Task: estimate the HSE06 + SOC result for holes in CaY2S4 (Pnma).
Answer: largest ratio of power factor to scattering time at room temperature 5.6 ×10¹⁰ W/(m K² s), largest ratio of power factor to scattering time at 600 K 12 ×10¹⁰ W/(m K² s) and largest ratio of power factor to scattering time at 900 K 17 ×10¹⁰ W/(m K² s)

Task: estimate the r²SCAN + SOC result for hole carriers in Cu₂SnSeS₂ (Cmc2₁) (remark: The undoped crystal's own electrons and holes change the coefficient by 10 μV/K or more up to 10¹⁹ per cm³ at 300 K, up to 10²⁰ at 600 K and up to 10²⁰ at 900 K, and the second set's often at heavier doping and lower temperature too. Those values, of which some even have their sign reversed, hang on the gap, and on giving electrons and holes the same relaxation time. r2SCAN usually makes a gap too narrow. HSE06 gives these bands a gap of 0.60 eV).
Answer: largest ratio of power factor to scattering time at room temperature 10 ×10¹⁰ W/(m K² s), largest ratio of power factor to scattering time at 600 K 29 ×10¹⁰ W/(m K² s) and largest ratio of power factor to scattering time at 900 K 44 ×10¹⁰ W/(m K² s)